CsCuFeF6 (space group P4_1, no. 76) by r²SCAN → unit cell volume 559.8 Å³, number of formula units Z 4
MgPd2PtO6 (space group Cmmm) by r²SCAN → unit cell volume (Z = 2) 221.2 Å³, volume per atom 11.06 Å³
Ra2ThTiO6 (space group Fm-3m, no. 225) by r2SCANh → unit cell volume (40 atoms) 632.0 Å³
ScSn2 (space group Cmcm, no. 63) by HSE → unit cell volume 281.5 Å³, number of atoms in the cell 12